Simulation summary

compound, symmetry, system, method, remark, result
orthorhombic Sc4Sb3S, #65, -, r2SCAN meta-GGA, -, N(E_F) with SOC 0.30 per eV per atom
orthorhombic AgK5O2Cl2, #65, -, r2SCAN+rVV10 shifted to the HSE06 gap, -, threshold energy for direct absorption of 1 per micrometer 4.12 eV; theoretical blueshift of the absorption onset from the bandgap 0.81 eV; threshold energy for direct absorption of 10 per micrometer 4.89 eV; α_dir(589 nm) 0.00 per μm; theoretical maximum power conversion efficiency of a 0.5 μm thick solar cell from direct absorption 0.1 %
tetragonal ScCaSe2(100), #129, 9.9 Å film, HSE06 hybrid DFT, doubtful, "near-Fermi-level density of states (DOS, window half-width ≈ 0.2 eV) 0.414 states/eV per atom"
orthorhombic CoVTi, #63, -, r2SCAN meta-GGA, -, T_Curie 438 K; mean-field critical temperature 572 K; Θ_CW 572 K; magnon band width 568 meV
orthorhombic MnCs2Te2, #72, at 300 K, r2SCAN+rVV10, -, median group speed of heat-carrying modes in the direction of best heat conduction 1.2 km/s; median heat-carrier lifetime in the most thermally conductive direction 7.2 ps
monoclinic CsHS, #11, -, r2SCAN+D4, -, "lowest zone-center optical phonon frequency (negative if imaginary) 21.18 cm⁻¹; average ε_∞ 2.722; n_avg (long-wavelength limit, mean over directions) 1.650"
monoclinic Fe3Te4, #12, -, WC, not the ground state; doubtful: it includes the strain energy of another functional's geometry, formation enthalpy -0.1 eV per atom
tetragonal Ga3ZnIr4Ca2, #115, -, TM, doubtful: the cell isn't fully relaxed, "near-Fermi-level density of states (DOS, window half-width ≈ 0.2 eV) 0.349 states/eV per atom"
monoclinic ZnCa2Sb2, #14, -, r2SCAN+rVV10, -, electron density-of-states effective mass 0.95 m₀; N_C (300 K) 2.3e+19 per cm³; ΔE to next CB 0.00 eV; effective mass of a hole (m*_h) 0.36 m₀; DOS effective mass m*_DOS (holes) 0.54 m₀; effective density of states at the valence band edge at 300 K 9.8e+18 per cm³
cubic Zr3HfN, #221, -, r2SCAN meta-GGA, -, real part of the dielectric function at 633 nm 0.51; imaginary relative permittivity (2nk) at 633 nm 19
Cu2CdGeSe4, Pmn21, -, r2SCAN meta-GGA, -, EFG tensor eigenvalue V_zz for Ge 0.58 ×10²¹ V/m²; asymmetry parameter η of the Ge EFG tensor 0.44; absolute value of the nuclear quadrupole coupling constant of germanium 2.74 MHz; maximum germanium nuclear quadrupole resonance (NQR) frequency 0.450 MHz
hexagonal Al6ZrSc2, #191, -, r2SCAN meta-GGA, -, unscreened plasma energy of the conduction electrons 4.31 eV; lowest principal unscreened plasma frequency 2.95 eV; lowest plasmon energy 15.71 eV; solar absorptance at zero transmittance 45 %; luminous transmittance T_lum for a 10 nm thin film 25 %; spectral extent of optical hyperbolicity 0.00 eV
Sc4Cr5MoO24, P1, (001) surface, r2SCAN+rVV10, -, surface electron affinity at the semilocal level 6.95 eV; surface semilocal ionization energy 9.03 eV
LaInTeO6, P-31c, -, r2SCAN meta-GGA, -, root-mean-square displacement of oxygen along the c axis at 298 K 0.095 Å; rms displacement of O perpendicular to c at 298 K 0.090 Å
tetragonal CuMgSi, #129, -, OFR2, -, formation enthalpy -0.2 eV per atom
monoclinic NbNdCa2O6, #7, -, r2SCAN meta-GGA, -, bulk modulus K 141 GPa
Sc2HfInC, P4/mmm, +0.5% uniaxial strain along [110], MACE-MPA-0 (machine-learned potential), without LO-TO splitting, maximum zone-center phonon frequency (no LO-TO splitting) 380 cm⁻¹
tetragonal Y4AsTe3, #139, -, r2SCAN meta-GGA, -, theoretical bandgap energy 0.0 eV
orthorhombic SnNaKF6, #33, -, r2SCAN meta-GGA, -, conduction-band effective mass 0.73 m₀
orthorhombic HgCa2As2, #36, -, HSE06 hybrid DFT, -, average volume per atom 26 Å³/atom
CaGa6Se10, C2, -, r2SCAN with spin–orbit coupling, -, "bandgap (r2SCAN, SOC included) 1.90 eV"
tetragonal CoFeGd2Si2, #115, -, r2SCAN meta-GGA, -, unscreened plasma energy of the conduction electrons 3.16 eV; lowest principal unscreened plasma frequency 2.49 eV; lowest plasmon energy 16.02 eV; LSPR quality factor −ε′/ε″ (λ = 633 nm) 0.03; solar absorptance at zero transmittance 51 %; luminous transmittance T_lum for a 10 nm thin film 39 %
cubic Fe4MnNb, #216, -, r2SCAN meta-GGA, -, imaginary part of the interband dielectric function at 0.5 eV 30; imaginary part of the interband dielectric function at 0.75 eV 49; imaginary part of the interband dielectric function at 1 eV 56; imaginary part of the interband dielectric function at 1.25 eV 44; imaginary part of the interband dielectric function at 1.5 eV 35; imaginary part of the interband dielectric function at 2 eV 34
orthorhombic SiP2, Pnma, at 300 K, r2SCAN+rVV10, -, phonon frequency at which cumulative κ_lat reaches 50% of the total 85 cm⁻¹; phonon frequency at which cumulative κ_lat reaches 90% of the total 188 cm⁻¹